DFT results

LiGaSe2 (Pna21) by optB86b-vdW → volume of the conventional unit cell (Z = 4) 376.8 Å³
Ta3Nb2CN4 (P-6m2) by DFT-r2SCAN → volume of the conventional unit cell (10 atoms) 109.3 Å³